Calculated properties

Calculations on V2WI12 (C2/m) with r2SCAN+U+rVV10 yield a shortest V–I bond length of 2.71 Å and a shortest W–I bond length of 2.74 Å. With r2SCAN+rVV10 and r2SCAN, we obtain for Ag2HgGeTeS3 (Cm) a mean optical dielectric constant of 9.04. With r²SCAN, we obtain for AcAu2In2 (I4/mmm) a reflectance at a wavelength of 450 nm of 56 %, a reflectance at a wavelength of 550 nm of 53 %, a reflectance at a wavelength of 633 nm of 60 % and a reflectance at a wavelength of 650 nm of 59 %. With r²SCAN, we obtain for Ta4W3Ru (Pmmm) (remark: metallic, and in good metals electrons carry most of the heat) a B/G of 2.30, a longitudinal elastic wave velocity (vl) of 4.91 km s⁻¹, a S-wave velocity VS of 2.58 km s⁻¹, a Debye velocity of 2.88 km s⁻¹, a θD of 337 K and a minimal lattice thermal conductivity (k_min) of 0.86 W/(m K).